Calculated properties

DFT-PBE predicts that WMoB2 (space group Amm2) has a density ρ of 11.98 g/cm3, a signed distance to the hull of all other phases (positive above) of 5 meV/atom, a cohesive energy (E_coh) of 7.24 eV/atom and an electronic density of states at the Fermi level N(EF) of 0.44 per eV per atom.
DFT-r2SCAN gives LiMnS2 (space group No. 58) a density ρ of 3.22 g/cm3, a signed distance to the hull of all other phases (positive above) of -21 meV/atom and a cohesive energy (E_coh) of 3.84 eV/atom.